DFT results

Formula  Space group  System  Method  Remark  Result
BiInSe2  R3m, no. 160  using the YInSe2 cell parameters  HISS  -  calculated direct band gap 0.599 eV
PrCr2Si2C  P4/mmm, no. 123  -  r²SCAN  -  cell volume per atom 14.7 Å³ per atom
ZnGeSiO5  C2/c, no. 15  -  r²SCAN  -  E_form -2.19 eV atom⁻¹
La2Au4GaGe3  P-4m2  -  r²SCAN  metallic, and in good metals electrons carry most of the heat  bulk/shear modulus ratio 2.89; speed of longitudinal sound waves 3.72 km s⁻¹; transverse sound velocity 1.81 km s⁻¹; average sound speed v_avg 2.03 km s⁻¹; Debye temp. 220 K; theoretical minimum κL 0.54 W/m-K
PbS3  P2_1/m, no. 11  -  r²SCAN + SOC  The undoped crystal's own electrons and holes change the coefficient by 10 μV/K or more up to 10¹⁸ per cm³ at 600 K and up to 10¹⁹ at 900 K, and the second set's often at heavier doping and lower temperature too. Those values hang on the gap, and on giving electrons and holes the same relaxation time. r2SCAN usually makes a gap too narrow. HSE06 gives these bands a gap of 0.60 eV  relaxation-time-normalized electrical conductivity of the undoped crystal at 300 K 0.0012 ×10¹⁸ per Ω m s; relaxation-time-normalized electrical conductivity of the undoped crystal at 600 K 0.11 ×10¹⁸ per Ω m s; relaxation-time-normalized electrical conductivity of the undoped crystal at 900 K 0.66 ×10¹⁸ per Ω m s
Al2Si4O10(O2)  P-1, no. 2  negative charge carriers (e⁻)  HSE06 + SOC  The electrons are so heavy that they may hop rather than move in bands, which the calculation assumes  S (600 K, doping 1e+18 cm⁻³) -714 μV/K; S (600 K, doping 1e+19 cm⁻³) -516 μV/K; S (600 K, doping 1e+20 cm⁻³) -318 μV/K; S (600 K, doping 1e+21 cm⁻³) -119 μV/K
NbO2F  Imma  -  r²SCAN  -  Nb–O nearest-neighbor distance 1.84 Å; Nb–F nearest-neighbor distance 1.96 Å
SrCuInS3  P2_1/m, no. 11  Ho(Sr) center, defect formation energy minimized over growth conditions  r²SCAN with HSE06 band edges  further charges may be stable  formation energy at the VBM for charge state +1 0.29 eV; formation energy at the VBM for charge state -1 3.43 eV; formation energy at the VBM for charge state -3 6.77 eV